crystal; space group; system; measured; method; remark; result
TbHCl₂; #194; -; -; rev-vdW-DF2; 4f levels left out; "exfoliation energy normalised by in-plane area 13.3 meV/Å^2; ionisation energy of a free-standing layer 7.53 eV; theoretical difference between the minimum direct gap and the fundamental band gap of the freestanding monolayer 0.12 eV; theoretical bulk-to-monolayer band-gap widening 0.35 eV; vacuum-level shift from one side of a freestanding layer to the other 0.00 eV"
Ba₂BC₂N₂(CN); #8; -; -; DFT (r2SCAN); -; theoretical direct gap E_g^dir 2.83 eV
TiPtCoAl; #99; -; -; DFT (PBEsol); -; lowest ω_opt(Γ) (< 0 if imaginary) 131.8 cm^-1
sodium tetrahydrogallate; #88; -; -; hybrid DFT (HSE06); -; theoretical direct gap E_g^dir 5.18 eV
KCrTe₃; #63; -; -; r2SCAN+rVV10; -; V/N 31.0 Å³ per atom
RbYO₂; #194; -; -; r2SCAN+rVV10; -; total magnetic moment per atom 0.00 μ_B/atom
(110)-oriented bcc tungsten surface; -; t_film = 4.5 Å; work function 5.25 eV ((110) face, clean surface before Cs exposure); DFT (PBEsol); -; E_vac − E_F 4.69 eV
CsAgP2; Pcca; -; -; r2SCAN+rVV10; -; total magnetic moment per atom 0.00 μ_B/atom
Ti2FeCo2Sb2; P-4m2; -; -; DFT (r2SCAN); -; total magnetic moment per atom 0.32 μ_B/atom
Ga₂BiSb; #122; -; -; DFT (PBE); -; "theoretical density 6.16 g/cm^3; energy of cohesion 2.69 eV atom⁻¹; electronic density of states at the Fermi level N(E_F) 0.04 per eV per atom"
ordered Ga₀.₅Al₀.₅P; #115; -; -; DFT (PBEsol); -; bulk elastic modulus 86 GPa
Li₈N₂Se; #109; -; -; DFT (r2SCAN); -; total magnetic moment per atom 0.00 μ_B/atom
antifluorite magnesium silicide; -; -1.5% equibiaxial strain in (001); -; PBEsol+D3(BJ); -; "E_strained − E_unstrained 4.439 meV per atom; half-trace of the in-plane stress tensor (compression negative) -2.363 GPa"
LiScS2; R-3m; (0001) surface, another cut; -; DFT (r2SCAN); may be polar; specific surface energy 1.42 J/m2
Cd2SSe; P3m1; -; -; DFT (PBE); -; theoretical direct gap E_g,dir 0.642 eV
copper germanium telluride; #44; -; -; DFT (PBEsol); -; "ratio of the resistivity along the least conductive direction to that along the most conductive 1.74; ρ_ph(300 K) along the most conductive axis 53.91 uOhm cm; square-wire resistivity ρ (w = 8 nm, T = 300 K) 121.7 uOhm cm; Drude relaxation time at 300 K 24.9 fs; DFT-PBEsol intraband plasma frequency 1.67 eV; ρ_ph(77 K) from Ziman's resistivity formula 14.06 uOhm cm"